Computed values

UTe4Br5(011) slab [P-1, #2], Br termination above U; r2SCAN+rVV10; surface energy: 0.30 J/m2
KLiMg11O10F4(0001) slab [P-3m1, #164]; r2SCAN meta-GGA; surface energy: 0.43 J/m2
alpha-Fe6Ga5(111) slab; r2SCAN meta-GGA; surface energy: 1.64 J/m2
Sc6GeS4(130) slab [Cmcm, #63], half a layer of ScGe termination above Sc; r2SCAN meta-GGA; surface energy: 0.83 J/m2
La-Au-Bi compound La3Au3Bi4 [I-43d, #220], (110) face; r2SCAN meta-GGA; surface energy: 0.87 J/m2
alpha-RbN3(001) slab; r2SCAN meta-GGA; surface energy: 0.27 J/m2
LiRhGe4 (lithium rhodium germanide) [I4/mcm, #140], (114) face; r2SCAN+rVV10; surface energy: 0.95 J/m2
Sb3Te2(01-15) slab [R-3m, #166]; r2SCAN+rVV10; surface energy: 0.38 J/m2
Heusler HfNi2Al [Fm-3m], (110) surface, 8.5 Å film; HSE06 hybrid DFT (remark: doubtful: it includes the strain energy of another functional's geometry); surface energy: 1.79 J/m2
Co3AlTiO8 (cobalt aluminum titanium oxide) [R-3m, #166], (01-15) face, without spin polarization; r2SCAN meta-GGA (remark: may be polar); surface energy: 1.41 J/m2
ordered Ge0.25Si0.75(001) slab [I-42d, #122]; r2SCAN meta-GGA; surface energy: 1.38 J/m2
Ni-Fe compound Ni3Fe [P63/mmc, #194], (0001) face, 4.0 Å slab; optB86b-vdW+SOC (remark: doubtful: it includes the strain energy of another functional's geometry); surface energy: 2.34 J/m2